{"compound": "Cs3CaSn2Br9", "space_group": "P-3m1, no. 164", "method": "r2SCAN+rVV10", "energy above hull [meV/atom]": 18, "cohesive energy [eV/atom]": 3.29, "density [g/cm³]": 4.06, "formation energy with spin-orbit coupling [eV/atom]": -1.631}